DFT results

In experiments on BaFeSi4O10 (P4/ncc), the bulk modulus is 62 GPa (gillespite I (tetragonal), single crystal, isothermal, static compression).
Q: What does r2SCAN+rVV10, Reuss's bound, as under hydrostatic pressure give for gillespite I (BaFeSi$_4$O$_{10}$)?
A: The bulk modulus B is 86 GPa.

Q: What does r²SCAN give for Rh$_2$S$_3$ (R$\bar{3}$c)?
A: The bulk modulus B is 154 GPa.

Q: What does r²SCAN give for AuSbAs$_2$ (C2/m)?
A: The bulk modulus B is 73 GPa.

Q: What does r2SCAN+rVV10 give for Ba$_3$Se$_2$S (P$\bar{3}$m1)?
A: The bulk modulus B is 42 GPa.

Task: estimate the r²SCAN result for Ag$_2$Ga$_2$Bi (I4/mmm).
Answer: bulk modulus B 70 GPa

Q: What does r2SCAN+rVV10 give for C$_2$H$_8$Cl$_2$MnN$_4$O$_2$ (Iba2)?
A: The bulk modulus B is 22 GPa.

Q: What does r²SCAN give for RuSeS (Pmn21)?
A: The bulk modulus B is 154 GPa.

Task: estimate the r²SCAN result for AuSnP2 (C2/m).
Answer: bulk modulus B 72 GPa

Q: What does r²SCAN give for rutile-type WO$_2$?
A: The bulk modulus B is 316 GPa.

Task: estimate the BEEF-vdW result for ZrTa3 (Fm-3m) (on the lattice of TiTa3).
Answer: bulk modulus B 210 GPa

Q: What does GGA-PBEsol give for Si5CGe4 (I-4m2)?
A: The bulk modulus B is 94 GPa.

Q: What does r²SCAN give for Y$_2$NiRh$_3$ (R$\bar{3}$m)?
A: The bulk modulus B is 157 GPa.

Q: What does GGA-PBEsol give for Nb$_6$PdPt (Pm$\bar{3}$)?
A: The bulk modulus B is 215 GPa.

Task: estimate the r²SCAN result for Y2CuZn3Ga4 (P-4m2).
Answer: bulk modulus B 90 GPa

Task: estimate the r²SCAN result for Mg$_2$IrCu (Fm$\bar{3}$m).
Answer: bulk modulus B 115 GPa

Q: What does r²SCAN give for Y2HfAs3 (P-3m1)?
A: The bulk modulus B is 98 GPa.

Q: What does r²SCAN give for Fe$_3$Si$_4$ (C2/m)?
A: The bulk modulus B is 143 GPa.

Task: estimate the r2SCAN+D4 result for Cd$_3$O(OH)$_4$ (P$\bar{3}$m1).
Answer: bulk modulus B 57 GPa

Q: What does r2SCAN+rVV10 give for K$_4$MgBr$_6$ (R$\bar{3}$c)?
A: The bulk modulus B is 19 GPa.

Q: What does r²SCAN give for RuTaO4 (I41md)?
A: The bulk modulus B is 253 GPa.

Q: What does MACE-MPA-0 (machine-learned potential) give for Ni$_2$Pd$_2$GeSi (P4mm) (1 + 1 superlattice)?
A: The bulk modulus B is 141 GPa.

Task: estimate the PET-OMat-S+D3(BJ) (machine-learned potential) result for In2Ga4AsP3Sb2 (C2).
Answer: bulk modulus B 60 GPa

Task: estimate the r²SCAN result for Sc$_3$RhZn$_2$ (Cmmm).
Answer: bulk modulus B 99 GPa

Task: estimate the r²SCAN result for Sc$_4$SnC$_2$Sb (P$\bar{6}$m2).
Answer: bulk modulus B 103 GPa